First-principles data

formula & symmetry & functional & in-plane (ab) hole effective mass [mₑ] & hole effective mass along [001] [mₑ] \\
\hline
Sr2CaTi3O9 & P4/mmm & DFT (r2SCAN) & 1.9 & 1.9 \\